Simulation summary

Formula  Symmetry  System  Functional  Remark  Result
magnesium hafnium oxide MgHfO3  No. 148  holes  HSE06 + SOC  -  S at carrier concentration 1e+18 cm⁻³ and T = 300 K 835 μV K⁻¹; S at carrier concentration 1e+19 cm⁻³ and T = 300 K 637 μV K⁻¹; S at carrier concentration 1e+20 cm⁻³ and T = 300 K 438 μV K⁻¹; S at carrier concentration 1e+21 cm⁻³ and T = 300 K 239 μV K⁻¹
yttrium bismuth oxide Y3BiO6  No. 148  (0001) surface plane  r²SCAN  -  surface energy γ 0.9 J/m²
BaP  Cmce  -  the learned potential PET-MAD, at its own relaxed structure and not DFT's  -  volume after relaxation with a machine learning potential 34.68 Å³/atom; MLIP formation energy (MLIP-relaxed structures) -1.231 eV per atom; formation energy with respect to competing phases, with relaxations and energies from the same ML interatomic potential 35 meV per atom
zinc gallium tin antimonide ZnGaSnSb3  No. 44  (010) surface plane, 8.9 Å film  HSE  -  computed smallest valence-to-conduction band gap at the same k-point 0.467 eV
Ni3Sn-type AlLa3  No. 194  -  SCAN  -  average DOS within approximately ±0.2 eV of the Fermi level 1.049 states/eV per atom
silver zinc indium sulfide AgZn3InS5  No. 1  Mn on the Zn site (Mn_Zn), site 1a at 0.5 0.94 0.79  r2SCAN with HSE06 band edges  -  no-phonon line energy for electron trapping by the defect in charge state +1 2.06 eV; relaxation energy for electron capture in charge state +1 0.17 eV; mean phonon energy Eph for capture of an electron by the +1 charge state 34 meV; vertical emission energy for radiative electron capture by the +1 state 1.88 eV
intermetallic CaZn2Al5  No. 71  -  r²SCAN  metallic, and in good metals electrons carry most of the heat  Pugh's ratio B/G 2.11; longitudinal elastic wave velocity (vl) 5.78 km/s; transverse speed of sound 3.11 km/s; mean sound speed 3.47 km/s; ΘD 393 K; amorphous limit of the lattice thermal conductivity 0.96 W/mK
2H-WS2  No. 194  Li interstitial defect (Li_i)  HSE  -  charge-state transition level (0/1+) referenced to the VBM 1.51 eV; charge-state transition level (0/1+) under the CBM 0.08 eV